Computed values

formula	symmetry	method	modulus of elasticity in shear [GPa]	Young's modulus of elasticity [GPa]
RhAlO3	R3c, rhombohedral	r²SCAN	124	320